r2SCAN run on Bi₁₂NbO₂₀ [I23, cubic] finished: heat capacity at constant pressure at 300 K = 713 J/(mol K), specific heat at 300 K = 0.244 J/(g K), electrons part of heat capacity = 3 J/(mol K)
r2SCAN run on CaAl₂O(BO₃)₂ [R-3c, rhombohedral] finished: isochoric heat capacity (50 K) = 24 J/(mol K), isochoric heat capacity (100 K) = 71 J/(mol K), isochoric heat capacity (200 K) = 138 J/(mol K), isochoric heat capacity (298 K) = 182 J/(mol K), isochoric heat capacity (600 K) = 250 J/(mol K), isochoric heat capacity (1000 K) = 278 J/(mol K)
r2SCAN run on TmBi2O4Br [P4/mmm] finished: isochoric heat capacity (50 K) = 52.8 J/(mol K), isochoric heat capacity (100 K) = 96.8 J/(mol K), isochoric heat capacity (200 K) = 147.2 J/(mol K), isochoric heat capacity (298 K) = 170.4 J/(mol K), isochoric heat capacity (600 K) = 191.2 J/(mol K), isochoric heat capacity (1000 K) = 196.0 J/(mol K)
r2SCAN run on SrPt4In [F-43m] finished: energy above hull = 49 meV/atom, cohesive energy = 5.18 eV/atom, states at Fermi level = 0.32 per eV per atom, unenhanced Sommerfeld coefficient = 4.50 mJ/(mol K²), density = 14.39 g/cm³, formation energy with spin-orbit coupling = -0.656 eV/atom